Simulation summary

orthorhombic Sr$_{3}$Ga$_{4}$ in No. 71 by r2SCAN meta-GGA => product of resistivity and electron mean free path along the least favourable axis 45.4 ×10⁻¹⁶ Ω m²
monoclinic Y$_{6}$Ge$_{3}$SeS$_{2}$ in No. 12, neutral selenium vacancy, selenium-rich environment by r2SCAN meta-GGA => formation energy E$_{f}$ 4.89 eV